{"compound": "ordered Cd0.2Zn0.8Se", "space_group": "No. 160", "method": "r2SCAN", "remark": "signs depend on the cell's orientation", "r33 [pm/V]": -3.44, "r22 [pm/V]": 2.25, "r51 [pm/V]": 1.52, "r13 [pm/V]": 1.38}
{"compound": "GdOs2Si2", "space_group": "I4/mmm", "system": "(100) surface, 8.3 Å film", "method": "PBEsol", "D(E) averaged from about 0.2 eV below to about 0.2 eV above EF [states/eV per atom]": 0.789, "spin polarisation in the vicinity of the Fermi level [%]": -1.97, "largest local magnetic moment (spin contribution) [Bohr magnetons]": 6.996}
{"compound": "MgO", "space_group": "Fm-3m", "system": "In migration by the interstitial mechanism, rock-salt, charge +1", "method": "r2SCAN", "migration energy (Em) for three-dimensional transport [eV]": 1.19}
{"compound": "K3MnCr2S6", "space_group": "No. 12", "method": "r2SCAN", "formation energy relative to the convex hull [meV atom⁻¹]": 38, "energy of cohesion [eV atom⁻¹]": 3.74, "mass density [g/cm3]": 3.13}
{"compound": "ScMgCu4", "space_group": "F-43m", "method": "r2SCAN", "shear elastic modulus [GPa]": 56.1, "tensile modulus [GPa]": 145, "Poisson's ratio σ": 0.29, "mass density [g/cm3]": 6.26, "bulk modulus under hydrostatic loading [GPa]": 114, "elastic anisotropy index Aᵁ": 0.22}
{"compound": "SnGeSi", "space_group": "No. 12", "system": "under biaxial strain of -2.4% in the (100) plane", "method": "r2SCAN", "total energy per atom referenced to zero strain [meV atom⁻¹]": 14.08, "average of the two in-plane principal stresses (tension taken as positive) [GPa]": -3.757}
{"compound": "TiFeRhAl", "space_group": "No. 216", "method": "r2SCAN", "shear elastic modulus [GPa]": 135, "tensile modulus [GPa]": 334, "Poisson's ratio σ": 0.24, "mass density [g/cm3]": 7.46, "bulk modulus under hydrostatic loading [GPa]": 212, "elastic anisotropy index Aᵁ": 0.00}
{"compound": "Ag(111) on Ba3GeO(010)", "method": "r2SCAN+rVV10 with HSE06 band edges", "remark": "this method failed a lab check: a barrier's change between two metals on one substrate", "n-type SBH [eV]": 0.635, "p-type SBH [eV]": -0.0549}
{"compound": "CdZnSeS", "space_group": "No. 156", "system": "at T = 300 K", "method": "r2SCAN", "median phonon mean free path for heat conduction [nm]": 98, "median phonon group velocity (heat-carrying modes) [km s⁻¹]": 1.9, "median phonon lifetime (heat-carrying modes) [ps]": 52}
{"compound": "Ni2Si3", "space_group": "No. 194", "method": "r2SCAN", "stiffness coefficient c11 [GPa]": 255, "stiffness coefficient c12 [GPa]": 180, "stiffness coefficient c13 [GPa]": 82.5, "stiffness coefficient c33 [GPa]": 354, "stiffness coefficient c44 [GPa]": 95.6}
{"compound": "Au3Cd", "space_group": "Pm-3m", "system": "(211) surface", "method": "r2SCAN", "work function [eV]": 4.67}
{"compound": "Zr2N2S", "space_group": "No. 164", "system": "at T = 300 K", "method": "r2SCAN", "median phonon mean free path for heat conduction [nm]": 28, "median phonon group velocity (heat-carrying modes) [km s⁻¹]": 3.3, "median phonon lifetime (heat-carrying modes) [ps]": 9.0}
{"compound": "Fe3Co5", "space_group": "Fmmm", "method": "r2SCAN", "spectral reflectance R(λ) at 450 nm [%]": 54, "spectral reflectance R(λ) at 550 nm [%]": 53, "spectral reflectance R(λ) at 633 nm [%]": 53, "spectral reflectance R(λ) at 650 nm [%]": 53}
{"compound": "zinc-blende InP", "space_group": "F-43m", "system": "+3.6% shear strain between [001] and [110]", "method": "PBEsol", "total energy per atom referenced to zero strain [meV atom⁻¹]": 4.456, "shear component of the stress tensor [GPa]": 1.558}
{"compound": "C8H12Cl6N4O2Re", "space_group": "P21/c", "method": "r2SCAN+rVV10", "O NQCC (absolute value) [MHz]": 9.05, "O NQR frequency ν_NQR (highest line) [MHz]": 2.50}
{"compound": "C16H11N2OP", "space_group": "No. 2", "method": "r2SCAN+rVV10", "EFG tensor eigenvalue Vzz for P [×10²¹ V/m²]": 2.63, "ηQ(P)": 0.76, "EFG tensor eigenvalue Vzz for O [×10²¹ V/m²]": 8.19, "ηQ(O)": 0.17, "O NQCC (absolute value) [MHz]": 5.07, "O NQR frequency ν_NQR (highest line) [MHz]": 1.51}
{"compound": "Mo2Se3S", "space_group": "P3m1", "system": "F on S's site, in the growth that favours it most", "method": "r2SCAN+rVV10 with HSE06 band edges", "formation energy (charge +1, Fermi level at VBM) [eV]": 0.98, "formation energy (charge 0, Fermi level at VBM) [eV]": 1.50, "formation energy (charge -1, Fermi level at VBM) [eV]": 2.84}
{"compound": "TaIrGe", "space_group": "No. 216", "system": "under biaxial strain of -1% in the (110) plane", "method": "r2SCAN", "lowest optical-branch frequency at the BZ center (negative for an imaginary mode) [cm⁻¹]": 180.0, "ε∞ (isotropic average)": 16.41, "direction-averaged n(0)": 4.051}
{"compound": "MnFeSi", "space_group": "No. 189", "method": "r2SCAN", "remark": "without LO-TO splitting", "maximum zone-center phonon frequency (no LO-TO splitting) [cm⁻¹]": 421}
{"compound": "NaCaBe2(BO3)2F", "space_group": "No. 9", "method": "r2SCAN", "remark": "signs depend on the cell's orientation", "r42 [pm/V]": -0.73, "r13 [pm/V]": 0.61, "r11 [pm/V]": -0.61, "r23 [pm/V]": -0.58, "r62 [pm/V]": -0.49, "r51 [pm/V]": 0.41}
{"compound": "Ag5Au2Ga2", "space_group": "No. 12", "method": "r2SCAN", "cell volume per atom [Å³/atom]": 17.8}
{"compound": "C13H12N2O4", "space_group": "No. 4", "method": "r2SCAN+rVV10 shifted to the HSE06 gap", "index of refraction at 15° to the a-axis for a wavelength of 589 nm": 1.62, "RI at 589 nm (18° from the c axis)": 1.91, "refractive index at 589 nm for light polarized along b": 1.93}
{"compound": "Li3VSSe3", "space_group": "No. 160", "method": "PBEsol", "elastic stiffness c33 [GPa]": 14.82, "elastic stiffness c44 [GPa]": 9.55, "vL (polycrystal) [km s⁻¹]": 2.600, "vt (polycrystal) [km s⁻¹]": 1.358, "Debye temperature (elastic) [K]": 149.7}
{"compound": "Y2NiAl3", "space_group": "No. 194", "method": "r2SCAN", "imaginary part of the interband dielectric function at 3 eV": 14, "imaginary part of the interband dielectric function at 5 eV": 8.7}